Compound & Space group & Theory & Unit cell volume (24 atoms) [Å³] \\
\hline
orthorhombic Al$_2$Ga$_2$Ir$_3$PtZr$_4$ & Imm2 & PBEsol & 407.0 \\